MoTi (Pm-3m, no. 221) by PBE -> unit-cell volume 31.78 Å³, number of formula units Z 1
Sc3Ni2Al3Ge (P-6) by r2SCAN -> unit cell volume (9 atoms) 146.9 Å³, volume per atom 16.32 Å³
Ta2Be (I4/mcm) by PBE -> unit cell volume 178.6 Å³, number of atoms in the cell 12, volume per atom 14.88 Å³
Pt2Mo-type Ni2V (Immm, no. 71) by r²SCAN+rVV10 -> volume of the unit cell (Z = 2) 66.02 Å³, volume per atom 11.00 Å³